monoclinic Ag₃PF₆Br₂ (C2/m) / r²SCAN / bulk modulus B: 23 GPa
CuGaSeS (I212121), Fe on Cu's site / r2SCAN with HSE06 band edges / zero-phonon line for hole capture in charge state 0: 1.03 eV / E_rel (h⁺ capture at q = 0): 0.12 eV / luminescence peak if a centre of charge 0 captures a hole radiatively: 0.91 eV / PL FWHM (300 K, hole capture, initial charge 0): 0.18 eV
CaO2 (Pna21) / r²SCAN / convex hull distance ΔE_hull: 0.0 meV/atom / E_coh per atom: 4.75 eV per atom / ρ_calc: 3.22 g cm⁻³ [experiment: CaO2 (I4/mmm): density 3.23 g/cm³]
orthorhombic MoBi₂Te₂ (Pmm2) / HSE06, intrinsic part, bands filled at 300 K / HSE06 SHC: 50 ħ/e S/cm / unconventional spin Hall conductivity (HSE06, spin polarisation along the spin flow): 55 ħ/e S/cm
rhombohedral HgCd₃S₂Se₂ (R3m), +3% biaxial strain in the (10-10) plane, other dimensions held / r²SCAN / lowest optical-branch frequency at the BZ center (negative for an imaginary mode): 24.08 cm-1
monoclinic barium magnesium disilicate, Mg-site Li (Li_Mg) / r2SCAN with HSE06 band edges (remark: further charges may be stable) / (0/-) thermodynamic transition level above the valence band edge: 1.75 eV / (0/-) thermodynamic transition level below the conduction band edge: 4.51 eV
triclinic PtRb₄Si₂O₇ (P1̄) / r²SCAN / ratio of bulk modulus to shear modulus: 2.25 / longitudinal wave speed cL: 3.67 km/s / transverse sound velocity: 1.94 km/s / Debye-averaged speed of sound: 2.17 km/s / T_Debye: 242 K / minimum phonon thermal conductivity: 0.59 W/(m·K)
monoclinic In₂AgBa₂ (C2/m) / r²SCAN / elastic constant C46: 1.4 GPa